When monoclinic Sc₂PSb (C2/m) is calculated with SOGGA11, the volume of the unit cell is 180.7 Å³ and the number of formula units Z is 2.
When hexagonal Hf₂TiN (P6₃/mmc) is calculated with HSE12s, the conventional cell volume (8 atoms) is 129.3 Å³.
When orthorhombic KVMoF₆ (Pmmm) is calculated with r2SCAN+U, the unit cell volume is 141.1 Å³ and the number of atoms in the cell is 9.
When tetragonal ordered Sc₀.₅Ga₀.₅N (P4/mmm) is calculated with GGA-PBEsol, the unit cell volume (4 atoms) is 41.88 Å³.
When CaAu5Al (I-4m2) is calculated with GGA-PBEsol, the unit cell volume (Z = 2) is 258.7 Å³ and the volume per atom is 18.48 Å³.
We ran r²SCAN on orthorhombic VF₃ (Imma) and found that its volume of the conventional unit cell (32 atoms) is 461.8 Å³ and its volume per atom is 14.43 Å³.
When orthorhombic LuInTe₃ (Cmc2₁) is calculated with MACE-MPA-0+D3(BJ) (machine-learned potential), the unit cell volume (Z = 4) is 681.3 Å³.
We ran TM on tetragonal Hf₂CN (I4₁/amd) and found that its conventional cell volume is 190.0 Å³, its number of formula units Z is 4 and its volume per atom is 11.88 Å³.
We ran HSE06+D3 on BaIn2SiSeS5 (P31) and found that its volume of the conventional unit cell (Z = 3) is 737.4 Å³.
We ran r²SCAN on trigonal CaGa₂Ge₂ (P3̄m1) and found that its volume of the unit cell (Z = 1) is 108.2 Å³.
We ran PET-MAD-S 1.6+D3(BJ) (machine-learned potential) on monoclinic CuZnGaSe₃ (Cm) and found that its unit cell volume (Z = 2) is 261.6 Å³.
When orthorhombic LaNb₂B₆ (Cmmm) is calculated with r²SCAN, the unit cell volume (18 atoms) is 209.7 Å³.
When tetragonal ThMn₂Ge₂ (I4/mmm) is calculated with r²SCAN, the volume of the unit cell is 188.9 Å³ and the number of formula units Z is 2.
We ran r²SCAN on monoclinic CaMgSc₂Ti₅V₆N₁₅ (C2) and found that its unit-cell volume (60 atoms) is 588.0 Å³ and its volume per atom is 9.800 Å³.
When orthorhombic In₂Al₂AsSb₃ (Pmm2) is calculated with GGA-PBE, the cell volume V is 250.8 Å³ and the number of formula units Z is 1.
When hexagonal KLa₂Zn₃Sn₃ (P6̄m2) is calculated with r²SCAN, the unit cell volume is 255.2 Å³, the number of formula units Z is 1 and the volume per atom is 28.35 Å³.